* Al2Pd [No. 225]: HSE06 volume of the unit cell (12 atoms) 205.6 Å³